First-principles data

Formula  Symmetry  Method  Result
CrN  P-6m2  PBEsol  conventional cell volume 15.61 Å³; number of formula units Z 1
Co4GeSi  P-6m2, hexagonal  MACE-MPA-0 (machine-learned potential)  cell volume V 67.51 Å³; number of formula units Z 1
Ba2Zn  I4/mcm  PET-MAD-S 1.6 (machine-learned potential)  unit-cell volume (12 atoms) 520.6 Å³; volume per atom 43.38 Å³
Ga2Al5As5Bi2  R3m, rhombohedral  GFN1-xTB (tight binding)  unit-cell volume (hexagonal axes, 42 atoms) 1078 Å³
CsZn3AlSe5  P222_1, orthorhombic  r2SCAN+rVV10  cell volume V (Z = 2) 503.6 Å³
olivine-type Mg2GeS4  -  r2SCAN  volume of the unit cell 576.8 Å³; number of atoms in the cell 28; volume per atom 20.60 Å³
CoPt2Ni  R-3m, rhombohedral  EAM (force field)  volume of the conventional unit cell (hexagonal axes) 153.4 Å³; number of formula units Z 3; volume per atom 12.79 Å³
TaMoPt8  Cmmm, orthorhombic  PBEsol  unit cell volume (20 atoms) 303.6 Å³; volume per atom 15.18 Å³
KBiGe2Cl8  P-1, triclinic  r2SCAN+rVV10  unit cell volume 353.3 Å³; number of formula units Z 1
K2Ge2O3  R-3m, rhombohedral  r2SCAN+rVV10  unit cell volume (hexagonal axes, Z = 3) 377.6 Å³
ZrBeSi  P6_3/mmc, hexagonal  r2SCAN  conventional cell volume (Z = 2) 87.18 Å³
Si2GeC  P3m1, trigonal  LDA  cell volume (Z = 1) 58.76 Å³; volume per atom 14.69 Å³